Simulation summary

In8NAs7 (space group R3, rhombohedral) | GGA-PBEsol | volume of the unit cell (hexagonal axes): 1143 Å³ | number of formula units Z: 3
Th(NO3)2(OH)2·2H2O (space group C2/c, monoclinic) | HSE | volume of the unit cell: 766.1 Å³ | number of formula units Z: 4 | volume per atom: 10.08 Å³
Ir6Cu3AlIn2 (space group C2/m, monoclinic) | GGA-PBEsol | volume of the unit cell (24 atoms): 342.3 Å³
zinc-blende ZrC (space group F-43m) | GGA-PBEsol | volume of the unit cell (8 atoms): 127.8 Å³ | volume per atom: 15.98 Å³
Zn3Se2S (space group Imm2, orthorhombic) | GGA-PBE | volume of the unit cell: 268.9 Å³ | number of formula units Z: 2 | volume per atom: 22.41 Å³
ReNi8 (space group I4/mmm, tetragonal) | HISS | volume of the unit cell: 192.2 Å³ | number of formula units Z: 2
Cd4HgS2Se3 (space group R3m, rhombohedral) | PET-OMAD-S (machine-learned potential) | volume of the unit cell (hexagonal axes): 805.8 Å³ | number of formula units Z: 3 | volume per atom: 26.86 Å³
Al4In7GaN12 (space group P3m1, trigonal) | PET-OMat-S (machine-learned potential) | volume of the unit cell: 331.4 Å³ | number of formula units Z: 1
NiAu5 (space group Cmmm, orthorhombic) | r²SCAN | volume of the unit cell (Z = 2): 196.8 Å³
ZnBe4O5 (space group P21, monoclinic) | r²SCAN | volume of the unit cell (20 atoms): 154.2 Å³ | volume per atom: 7.710 Å³
Cu2ZnBr4 (space group P-42m, tetragonal) | r²SCAN | volume of the unit cell: 177.4 Å³ | number of formula units Z: 1
PdSe2O5 (space group C2/c, monoclinic) | rev-vdW-DF2 | volume of the unit cell: 463.0 Å³ | number of formula units Z: 4